DFT results

crystal & symmetry & method & result \\
\hline
CoFe & No. 15 & PBE & cell volume V (8 atoms) 91.28 Å³ \\
HgPb3Se4 & P-43m & PBEsol & cell volume V 291.0 Å³; number of formula units Z 1 \\